Computed values

Q: What does r2SCAN meta-GGA give for Ir2PdSi2 in C2/m?
A: The unit cell volume is 144.4 Å³ and the number of atoms in the cell is 10.

Q: What does vdW-DF-C09 give for HgSTeZn in Cm?
A: The volume of the unit cell is 436.1 Å³, the number of formula units Z is 4 and the volume per atom is 27.26 Å³.

Task: estimate the r2SCAN meta-GGA result for Ca2In3Zn in Cm.
Answer: cell volume 305.2 Å³, number of atoms in the cell 12 and volume per atom 25.44 Å³

Q: What does HSE06 hybrid DFT give for InOScYb2 in P4/mmm?
A: The unit cell volume (Z = 1) is 105.5 Å³.

Q: What does DFT (PBEsol) give for Cd2Pb4SeTe5 in P3m1?
A: The unit cell volume is 363.4 Å³, the number of formula units Z is 1 and the volume per atom is 30.28 Å³.

Q: What does r2SCAN meta-GGA give for Ni2PdZr2 in P4/mbm?
A: The unit cell volume (Z = 2) is 158.9 Å³.

Q: What does MACE-MPA-0 (machine-learned potential) give for Ag8Ga3 in C2/m?
A: The unit cell volume (Z = 2) is 386.9 Å³ and the volume per atom is 17.59 Å³.

Q: What does DFT (PBE) give for GeHfO8TiZr in P2?
A: The cell volume is 154.0 Å³ and the number of formula units Z is 1.

Task: estimate the DFT (PBEsol) result for CaPb2Te3 in Immm (remark: doubtful: it relaxed to a cell whose proportions differ from the given one's by over 8%).
Answer: cell volume V 394.6 Å³, number of formula units Z 2 and volume per atom 32.88 Å³

Task: estimate the rVV10 result for Pb2S5SeZr in P3m1.
Answer: cell volume V 224.6 Å³ and number of formula units Z 1

Task: estimate the DFT (PBE) result for Cu4HfSnO8 in P2/m.
Answer: unit cell volume 164.9 Å³, number of formula units Z 1 and volume per atom 11.78 Å³

Task: estimate the rev-vdW-DF2 result for SnTaTe4 in P2/m.
Answer: unit cell volume 190.8 Å³, number of atoms in the cell 6 and volume per atom 31.79 Å³

Q: What does r2SCAN meta-GGA give for galena (PbS) in Fm-3m?
A: The unit-cell volume (8 atoms) is 212.5 Å³.

Q: What does PET-OMat-S (machine-learned potential) give for C4Cr2Nb5Ti in Pm?
A: The unit-cell volume is 156.2 Å³ and the number of formula units Z is 1.

Task: estimate the r2SCAN meta-GGA result for AsBaPPd3 in Cmcm.
Answer: unit cell volume 524.9 Å³ and number of atoms in the cell 24

Q: What does PET-OMat-S (machine-learned potential) give for Au8Sc2TiZr in I4/mmm?
A: The unit cell volume is 441.4 Å³, the number of atoms in the cell is 24 and the volume per atom is 18.39 Å³.

Task: estimate the DFT (PBEsol) result for Co7FeMn2 in P1.
Answer: cell volume V 108.5 Å³ and number of atoms in the cell 10

Q: What does PET-MAD-S 1.6+D3(BJ) (machine-learned potential) give for Ge3SiO8 in P2/m?
A: The cell volume is 106.3 Å³ and the number of formula units Z is 1.

Task: estimate the rVV10 result for Ge2P2Te5 in P-3m1.
Answer: cell volume (Z = 1) 248.9 Å³

Task: estimate the r2SCAN meta-GGA result for AlCoNa2O4 in P2/c.
Answer: unit cell volume (Z = 2) 149.1 Å³

Q: What does DFT (PBEsol) give for NiAu8 in I4/mmm?
A: The conventional cell volume (18 atoms) is 293.6 Å³.

Task: estimate the PET-MAD-S 1.6+D3(BJ) (machine-learned potential) result for FHLa2S2 in Pmma.
Answer: volume of the unit cell 223.4 Å³ and number of formula units Z 2

Task: estimate the PET-OMat-S (machine-learned potential) result for Cu4Ni in I4/m.
Answer: unit cell volume (10 atoms) 115.3 Å³ and volume per atom 11.53 Å³

Task: estimate the PET-OMAD-S (machine-learned potential) result for C4GePb5 in P3m1.
Answer: volume of the conventional unit cell 205.3 Å³ and number of formula units Z 1

Q: What does r2SCAN meta-GGA give for CMoO2Sr in P4/mmm?
A: The volume of the conventional unit cell is 64.83 Å³, the number of formula units Z is 1 and the volume per atom is 12.97 Å³.

Task: estimate the r2SCAN meta-GGA result for N2NbOY in Pmc2_1.
Answer: volume of the conventional unit cell 130.4 Å³ and number of atoms in the cell 10

Task: estimate the optB86b-vdW result for SbTe4Y in P4/nmm.
Answer: volume of the unit cell (Z = 2) 355.6 Å³

Q: What does r2SCAN meta-GGA give for As4CaCo4La in P4/mmm (remark: doubtful)?
A: The volume of the conventional unit cell (Z = 1) is 167.7 Å³.

Task: estimate the DFT (PBEsol) result for NaRhSe2 in R-3m.
Answer: unit-cell volume (hexagonal axes, 12 atoms) 240.9 Å³ and volume per atom 20.08 Å³

Task: estimate the PET-OMat-S (machine-learned potential) result for L12 LuPt3 in Pm-3m.
Answer: volume of the conventional unit cell (4 atoms) 67.50 Å³

Q: What does DFT (PBEsol) give for La8P4S3 in C2/m?
A: The cell volume V is 814.1 Å³, the number of formula units Z is 2 and the volume per atom is 27.14 Å³.

Task: estimate the r²SCAN+U result for MnFeP4O12 in C2/c.
Answer: volume of the conventional unit cell (72 atoms) 892.1 Å³